| Formula | Space group | Functional | Calculated VBM–CBM gap [eV] |
|---|---|---|---|
| Cd1 Pb1 S1 Te1 | #160 | r2SCAN | 0.84 |